{"formula": "Hf3Ru2Cu intermetallic", "sg": "P4/mmm", "xc": "r2SCAN meta-GGA", "number of electrons in occupied 5d states per Hf atom": 3.0, "occupied Hf 5d band center relative to the Fermi level [eV]": -2.76, "number of electrons in occupied 4d states per Ru atom": 7.4, "occupied Ru 4d band center relative to the Fermi level [eV]": -2.82, "number of electrons in occupied 3d states per Cu atom": 9.6, "occupied Cu 3d band center relative to the Fermi level [eV]": -3.47}
{"formula": "Ca2Cu3AgSb4", "sg": "P-4m2", "xc": "r2SCAN meta-GGA", "number of electrons in occupied 3d states per Cu atom": 9.8, "occupied Cu 3d band center relative to the Fermi level [eV]": -3.25, "number of electrons in occupied 4d states per Ag atom": 9.8, "occupied Ag 4d band center relative to the Fermi level [eV]": -5.26, "number of electrons in occupied 5s states per Sb atom": 1.8, "occupied Sb 5s band center relative to the Fermi level [eV]": -9.67}
{"formula": "Pd3Zn2Si", "sg": "Cmmm", "xc": "r2SCAN meta-GGA", "number of electrons in occupied 4d states per Pd atom": 9.4, "occupied Pd 4d band center relative to the Fermi level [eV]": -3.83, "number of electrons in occupied 3d states per Zn atom": 10, "occupied Zn 3d band center relative to the Fermi level [eV]": -7.70, "number of electrons in occupied 3p states per Si atom": 3.0, "occupied Si 3p band center relative to the Fermi level [eV]": -4.73}
{"formula": "BaCdSbF", "sg": "P4/nmm", "xc": "r2SCAN+rVV10", "number of electrons in occupied 5p states per Sb atom": 4.6, "centre of gravity of the occupied Sb 5p states with respect to the top of the valence band [eV]": -2.05, "number of electrons in occupied 2p states per F atom": 5.7, "centre of gravity of the occupied F 2p states with respect to the top of the valence band [eV]": -5.87}
{"formula": "potassium indium oxide (K14In4O13)", "sg": "P2_1/c", "xc": "r2SCAN meta-GGA", "number of electrons in occupied 2p states per O atom": 5.2, "centre of gravity of the occupied O 2p states with respect to the top of the valence band [eV]": -0.76}
{"formula": "sodium praseodymium sulfide (NaPrS2)", "sg": "R-3m", "xc": "r2SCAN meta-GGA", "number of electrons in occupied 5d states per Pr atom": 1.8, "number of electrons in occupied 3p states per S atom": 4.9, "centre of gravity of the occupied S 3p states with respect to the top of the valence band [eV]": -1.28}
{"formula": "Ba2Co(PO4)2", "sg": "P2_1/c", "xc": "r2SCAN+U", "number of electrons in occupied 2p states per O atom": 5.2, "centre of gravity of the occupied O 2p states with respect to the top of the valence band [eV]": -3.01}
{"formula": "Fe3Cr2Sn(PO4)6", "sg": "P1", "xc": "r2SCAN+U", "number of electrons in occupied 3d states per Fe atom": 5.6, "occupied Fe 3d band center relative to the Fermi level [eV]": -7.90, "number of electrons in occupied 3d states per Cr atom": 4.1, "occupied Cr 3d band center relative to the Fermi level [eV]": -3.43, "number of electrons in occupied 5s states per Sn atom": 0.6, "occupied Sn 5s band center relative to the Fermi level [eV]": -10.90}
{"formula": "Co2Ta4Se13", "sg": "C2/m", "xc": "r2SCAN+rVV10", "number of electrons in occupied 3d states per Co atom": 7.8, "occupied Co 3d band center relative to the Fermi level [eV]": -2.12, "number of electrons in occupied 5d states per Ta atom": 3.9, "number of electrons in occupied 4p states per Se atom": 4.3, "occupied Se 4p band center relative to the Fermi level [eV]": -3.68}
{"formula": "Nb2WFe", "sg": "P4/mmm", "xc": "r2SCAN meta-GGA", "number of electrons in occupied 4d states per Nb atom": 4.3, "occupied Nb 4d band center relative to the Fermi level [eV]": -2.38, "number of electrons in occupied 5d states per W atom": 5.0, "occupied W 5d band center relative to the Fermi level [eV]": -2.26, "number of electrons in occupied 3d states per Fe atom": 6.7, "occupied Fe 3d band center relative to the Fermi level [eV]": -2.26}
{"formula": "barium calcium bismuth oxide (Ba3CaBi2O9)", "sg": "Immm", "xc": "r2SCAN meta-GGA", "number of electrons in occupied 2p states per O atom": 5.2, "centre of gravity of the occupied O 2p states with respect to the top of the valence band [eV]": -1.53}
{"formula": "Y2Ni4Ge3P", "sg": "P4mm", "xc": "r2SCAN meta-GGA", "number of electrons in occupied 4p states per Ge atom": 3.1, "occupied Ge 4p band center relative to the Fermi level [eV]": -3.72, "number of electrons in occupied 3p states per P atom": 3.8, "occupied P 3p band center relative to the Fermi level [eV]": -4.85}
{"formula": "K6H2ClF3", "sg": "C2/m", "xc": "r2SCAN meta-GGA", "number of electrons in occupied 2p states per F atom": 5.8, "centre of gravity of the occupied F 2p states with respect to the top of the valence band [eV]": -3.23}
{"formula": "potassium lithium telluride (K2Li12Te7)", "sg": "P-3", "xc": "r2SCAN meta-GGA", "number of electrons in occupied 3p states per K atom": 6.0, "centre of gravity of the occupied K 3p states with respect to the top of the valence band [eV]": -14.30, "number of electrons in occupied 5s states per Te atom": 1.8, "centre of gravity of the occupied Te 5s states with respect to the top of the valence band [eV]": -10.36, "number of electrons in occupied 5p states per Te atom": 5.3, "centre of gravity of the occupied Te 5p states with respect to the top of the valence band [eV]": -1.90}
{"formula": "BaLa3Mn4O12", "sg": "Im-3m", "xc": "r2SCAN+U", "number of electrons in occupied 3d states per Mn atom": 4.9, "occupied Mn 3d band center relative to the Fermi level [eV]": -4.56, "number of electrons in occupied 2p states per O atom": 5.0, "occupied O 2p band center relative to the Fermi level [eV]": -4.01}
{"formula": "Ti2VSn intermetallic", "sg": "Ama2", "xc": "r2SCAN meta-GGA", "number of electrons in occupied 3d states per Ti atom": 3.0, "occupied Ti 3d band center relative to the Fermi level [eV]": -1.39, "number of electrons in occupied 3d states per V atom": 3.9, "occupied V 3d band center relative to the Fermi level [eV]": -1.56, "number of electrons in occupied 5s states per Sn atom": 1.3, "occupied Sn 5s band center relative to the Fermi level [eV]": -8.46}